Computed values

In₂ZnNb [No. 123] | r²SCAN | unit cell volume (Z = 1) 75.09 Å³
Ru₂LuSi₂ [No. 139] | r2SCAN+rVV10 | unit cell volume 159.9 Å³ | number of formula units Z 2
NaIH₆ [No. 166] | vdW-DF-C09 | volume of the conventional unit cell (hexagonal axes, Z = 3) 448.0 Å³ | volume per atom 18.67 Å³
HgBe₄Ta₂Hf₁₀Si₈Te₄ [No. 12] | r2SCAN+rVV10 | cell volume (58 atoms) 1095 Å³
InNbTe2 [P63/mmc] | r²SCAN | cell volume V (Z = 2) 218.1 Å³
MgCN₂ [No. 166] | PBEsol | cell volume (hexagonal axes) 130.4 Å³ | number of formula units Z 3
C₆Br₄O₆Ru₂ [No. 12] | PET-OMat-S+D3(BJ) (machine-learned potential) | cell volume (36 atoms) 721.0 Å³ | volume per atom 20.03 Å³
CsClF₆ [No. 148] | r²SCAN | unit cell volume (hexagonal axes) 413.0 Å³ | number of atoms in the cell 24
Ta₂AsP [No. 44] | PET-MAD-S 1.6 (machine-learned potential) | volume of the conventional unit cell 132.1 Å³ | number of formula units Z 2
AlNO₄ [No. 82] | r²SCAN | conventional cell volume (Z = 2) 130.5 Å³ | volume per atom 10.87 Å³
β-HgS [No. 216] | PBEsol | cell volume (Z = 4) 204.3 Å³
Al2B2P3Sb [R3m] | r2SCAN+SOC | cell volume V (hexagonal axes, Z = 3) 426.7 Å³ | volume per atom 17.78 Å³
V₃Sc₄FeO₁₆ [No. 115] | r2SCAN+U | volume of the conventional unit cell (Z = 1) 280.8 Å³
ordered Mo₀.₅W₀.₅O₃ [No. 123] | PBE | unit cell volume (8 atoms) 111.6 Å³
ordered GeS₁.₅Se₀.₅ [No. 8] | vdW-DF3-opt1 | unit cell volume (12 atoms) 309.1 Å³ | volume per atom 25.76 Å³
TiSbO₂ [No. 15] | r2SCAN+U+rVV10 | volume of the unit cell (160 atoms) 2587 Å³
ZnS [No. 181] | PBEsol | cell volume V 104.2 Å³ | number of formula units Z 3
Ga₅Fe₂N₇ [No. 44] | r²SCAN | conventional cell volume 319.5 Å³ | number of formula units Z 2 | volume per atom 11.41 Å³
AlCu₂BS₄ [No. 82] | HSE06 | volume of the unit cell 261.8 Å³ | number of formula units Z 2
CO2 [P42/mnm] | rVV10 | volume of the unit cell (Z = 2) 83.73 Å³
spinel In₅AgS₈ | PBEsol | unit cell volume 1261 Å³ | number of atoms in the cell 56 | volume per atom 22.53 Å³
Mn₄BBi₂ [No. 140] | r²SCAN | volume of the conventional unit cell 489.2 Å³ | number of formula units Z 4
In3BiTe2 [I4/mmm] | vdW-DF3-opt1 | conventional cell volume 358.6 Å³ | number of atoms in the cell 12
Sr2SSe [R3m] | LDA | unit-cell volume (hexagonal axes) 333.0 Å³ | number of formula units Z 3